| Compound | Symmetry | Theory | Remark | Magnetic moment per formula unit [μB] |
|---|---|---|---|---|
| CrFe5Cu2 | I4/mmm | DFT-r2SCAN | doubtful; another spin order may be lower | 10.48 |
| PdTeSe | P3m1 | r2SCAN+rVV10 | - | 0.00 |
| Nd3FeSn | Pm-3m | DFT-PBEsol | doubtful; another spin order may be lower | 9.58 |
| α-Al2O3 | - | DFT-HSE06 | - | 0.00 |
| BaV2As2 | I4/mmm | DFT-PBEsol | - | 0.00 |
| Nb3WCo2 | P4/mmm | DFT-HSE06 | another spin order may be lower | 3.40 |
| Rb3As2Br9 | P-3m1 | r2SCAN+rVV10 | - | 0.00 |
| C12H12Cl4CuN2 | P-1 | r2SCAN+rVV10 | - | 0.00 |